## triclinic F13 Nb2 (space group P1̄)
r²SCAN+rVV10 results
distance to the next valence band of its spin: 0.03 eV
distance to the valence top of the other spin: 0.00 eV